DFT results

## tetragonal Hg<sub>2</sub>SnGeAs<sub>4</sub> [I-4, no. 82]
r²SCAN+rVV10 results
total magnetic moment: 0.00 μB/formula unit

## orthorhombic EuGa<sub>2</sub>Se<sub>4</sub> [Fddd, no. 70]
HSE06+D3 results
total magnetic moment: 0.00 μB/formula unit

## tetragonal CaTlSn<sub>2</sub> [P4/mmm, no. 123]
r2SCAN results
total magnetic moment: 0.00 μB/formula unit

## trigonal Co<sub>3</sub>CuIn<sub>2</sub> [P3m1, no. 156]
BEEF-vdW results
remark: another spin order may be lower
total magnetic moment: 4.31 μB/formula unit

## orthorhombic SrCaF<sub>4</sub> [Pmn2<sub>1</sub>, no. 31]
r2SCAN results
total magnetic moment: 0.00 μB/formula unit

## Mn2Fe2PdNi [P2/m]
vdW-DF-cx results
remark: another spin order may be lower
total magnetic moment: 13.28 μB/formula unit

## TlCuZr2Se4 [R3m]
r2SCAN results
total magnetic moment: 0.00 μB/formula unit

## hexagonal LuTc<sub>2</sub> [P6<sub>3</sub>/mmc, no. 194]
r2SCAN results
total magnetic moment: 0.00 μB/formula unit